Computed values

Q: What does DFT-r2SCAN give for AlNaTe2 in #12?
A: The conventional cell volume (Z = 4) is 580.2 Å³.

Task: estimate the DFT-r2SCAN result for W2LaNaO6 in #225.
Answer: conventional cell volume (Z = 4) 491.2 Å³

Q: What does r2SCAN+rVV10 give for sodium hexachlorohafnate (Na2HfCl6) in #148?
A: The conventional cell volume (hexagonal axes, 27 atoms) is 683.9 Å³.

Q: What does CHGNet 0.3.0 (machine-learned potential) give for PtNiO3 in #148?
A: The conventional cell volume (hexagonal axes, Z = 6) is 329.3 Å³ and the volume per atom is 10.98 Å³.

Task: estimate the DFT-PBEsol result for ZrSn in P4/mmm.
Answer: conventional cell volume 43.26 Å³, number of formula units Z 1 and volume per atom 21.63 Å³

Q: What does DFT (LDA) give for AlGaNiRu in #99?
A: The conventional cell volume (4 atoms) is 49.18 Å³.

Task: estimate the PET-OMAD-S (machine-learned potential) result for W3ZrN4 in #221.
Answer: conventional cell volume (Z = 1) 83.05 Å³

Q: What does Stillinger-Weber (force field) give for Cd3S2Se in #160?
A: The conventional cell volume (hexagonal axes) is 463.7 Å³ and the number of atoms in the cell is 18.

Q: What does PET-OMat-S (machine-learned potential) give for Ge2SnSi3N8 in #8?
A: The conventional cell volume is 276.1 Å³ and the number of formula units Z is 2.

Task: estimate the DFT-r2SCAN result for PtPd5Ca6 in #65.
Answer: conventional cell volume (24 atoms) 512.9 Å³

Q: What does DFT-r2SCAN give for dimolybdenum carbide (Mo2C) in #162?
A: The conventional cell volume (Z = 3) is 112.0 Å³ and the volume per atom is 12.44 Å³.

Task: estimate the r2SCAN+SOC result for dihafnium silicide (Hf2Si) in #140.
Answer: conventional cell volume 221.8 Å³ and number of atoms in the cell 12